C14H20Cl2N2Na2O7S2 in C2 | r2SCAN and r2SCAN+rVV10 (remark: signs depend on the cell's orientation) | electronic term of the EO tensor element r$_{43}$ -0.26 pm/V | electronic term of the EO tensor element r$_{32}$ -0.24 pm/V | electronic term of the EO tensor element r$_{41}$ -0.01 pm/V | electronic term of the EO tensor element r$_{22}$ 0.31 pm/V | electronic term of the EO tensor element r$_{61}$ -0.01 pm/V | electronic term of the EO tensor element r$_{63}$ 0.00 pm/V
trigonal LaMnSbO$_6$ in P312, No. 149, at 3 GPa | DFT-PBEsol | a-axis length 5.100 Å | length of lattice vector c 5.123 Å | crystal density 5.922 g cm⁻³ | mean nearest-neighbour distance 1.961 Å | distance from manganese to the closest atom in its first coordination shell 1.893 Å | maximum distance from Mn to its first-shell neighbors 1.893 Å
hexagonal CaRh$_6$SbAs$_3$ in P-6m2, No. 187 | DFT-r2SCAN | magnitude of the Sb quadrupole coupling constant 21.6 MHz | highest Sb NQR frequency 6.49 MHz | As-site V$_{zz}$ -6.26 ×10²¹ V/m² | arsenic electric field gradient (EFG) asymmetry parameter 0.52 | magnitude of the As quadrupole coupling constant 47.0 MHz | highest As NQR frequency 24.6 MHz
orthorhombic Ba$_3$Al$_2$P$_4$ in Pnma, No. 62 | r2SCAN+SOC | S$_{undoped}$(900 K) with DOS scattering -302 μV/K
rhombohedral Mg$_3$Rh$_3$In in R-3m, No. 166 | DFT-r2SCAN | Drude plasma frequency 4.18 eV | Fermi velocity v$_F$ (rms) 6.33 ×10⁵ m/s | product of resistivity and mean free path 18.6 ×10⁻¹⁶ Ω m² | lowest plasma frequency ω$_p$ 3.94 eV | max. plasma freq. 4.30 eV | ρλ along the most favorable axis 17.8 ×10⁻¹⁶ Ω m²
tetragonal BaSrZn in I4mm, No. 107 | DFT-r2SCAN | unscreened Drude plasma energy 3.18 eV | smallest principal value of unscreened ħω_p 2.92 eV | lowest-energy plasmon 8.23 eV | plasmonic quality factor −ε$_1$/ε$_2$ at 633 nm 0.74 | solar absorptance at zero transmittance 40 % | visible transmittance T$_{vis}$ at a film thickness of 10 nm 48 %
trigonal Rb$_2$Ge$_4$O$_7$ in P-3m1, No. 164 | DFT-HSE06 | theoretical E$_g$ (direct) 4.62 eV | theoretical band gap with SOC 4.45 eV
tetragonal BaGa$_4$ in I4/mmm, No. 139, (101) slab, a half layer of Ba termination above Ga | DFT-r2SCAN | work function Φ 2.47 eV
monoclinic ZrS$_3$ (zirconium trisulfide) in P2$_1$/m, No. 11, N dopant on a S site (NS), site 2e at 0.63 0.25 0.83, in the growth that favours it most | r2SCAN+rVV10 with HSE06 band edges | defect formation energy ΔH$_D$,q (q = +2, E$_F$ = E$_V$) 1.81 eV | defect formation energy ΔH$_D$,q (q = +1, E$_F$ = E$_V$) 1.92 eV | defect formation energy ΔH$_D$,q (q = 0, E$_F$ = E$_V$) 2.51 eV | defect formation energy ΔH$_D$,q (q = -1, E$_F$ = E$_V$) 3.76 eV
orthorhombic CoWO3(SeO4) in Pmn21 | r2SCAN+U+rVV10 | site magnetic moment (max.) 2.59 μ_B | saturation magnetic polarisation J$_s$ 0.00 T | energy of the lowest non-ferromagnetic order relative to the ferromagnetic state -8 meV per magnetic atom
triclinic Tl$_{23}$Cu$_8$MoBr$_{48}$ in P-1, No. 2 | r2SCAN+U+rVV10 (remark: the magnetic order is undecided) | net spin moment 0.04 μ_B/atom
HfTeSe in C2/m | r2SCAN+rVV10 | elastic stiffness C11 35.6 GPa | elastic stiffness C12 14.1 GPa | elastic stiffness C13 17.5 GPa | elastic stiffness C22 101 GPa | elastic stiffness C23 15.6 GPa | elastic stiffness C33 82.1 GPa
cubic TiNbV$_4$ in F-43m, No. 216 | LAK | electronic DOS in a window of about ±0.4 eV centered on the Fermi energy 1.740 states/eV per atom
W(110)/VN(110) | r2SCAN+rVV10 | interfacial work of separation 4.43 J m⁻² | W$_{ad}$ (capped at 2γ_metal) 4.43 J m⁻² | contact angle 82.4 degrees | interface distance d$_{int}$ 1.62 Å
Cd(OH)2 in Cm | DFT-r2SCAN | elastic stiffness C11 86.9 GPa | elastic stiffness C12 54.9 GPa | elastic stiffness C13 55.9 GPa | elastic stiffness C22 93.6 GPa | elastic stiffness C23 44.2 GPa | elastic stiffness C33 85.7 GPa
monoclinic C$_{13}$H$_{18}$N$_2$O in P2$_1$, No. 4 | r2SCAN+rVV10 | shear elastic modulus 4.9 GPa | elastic modulus 12.7 GPa | Poisson's ratio 0.31 | crystal density 1.25 g cm⁻³ | K 10.9 GPa | universal anisotropy index (5G_V/G$_R$ + K$_V$/K$_R$ − 6) 2.1
Zr2Ni3Al5 in Cmc21 | DFT-r2SCAN | real part of the dielectric function at 633 nm 0.49 | ε″(633 nm) 22
cubic Co$_2$AlSn in Fm-3m, No. 225, (331) slab | DFT-r2SCAN | specific surface energy 1.69 J m⁻²
orthorhombic V$_3$Sb in Cmcm, No. 63 | DFT-r2SCAN | theoretical band-gap energy 0.00 eV; vs measured: V3Sb (phase not stated): band gap 0 eV (a metal, no gap)
Zr3Rh4Si4 in Immm | DFT-r2SCAN | elastic stiffness C44 94.3 GPa | elastic stiffness C55 102 GPa | elastic stiffness C66 118 GPa
monoclinic Mn$_4$ScN$_5$ in C2/m, No. 12, (101) slab | DFT-r2SCAN | work function Φ 3.65 eV
Zr5TaRu4 in P4/mmm | DFT-r2SCAN | bulk elastic modulus 178 GPa
Ta$_2$O$_5$ glass, N dopant on an O site (NO) | DFT-HSE06 (remark: this method failed its lab check; a learned potential made the glass) | standard deviation of the (+1/0) charge transition level above the VBM across sites 0.29 eV | standard deviation of the (0/-1) charge transition level above the VBM across sites 0.23 eV | standard deviation of the (+1/-1) charge transition level above the VBM across sites 0.18 eV
orthorhombic Sb$_2$O$_5$ (antimony pentoxide) in Pbam, No. 55, 121Sb Mössbauer spectrum | DFT-r2SCAN | isomer shift at Sb nuclei (InSb standard) 9.11 mm/s | signed quadrupole coupling constant (QCC) of Sb 5.54 mm/s | Sb-site V$_{zz}$ -12.6 ×10²¹ V/m² | antimony electric field gradient (EFG) asymmetry parameter 0.58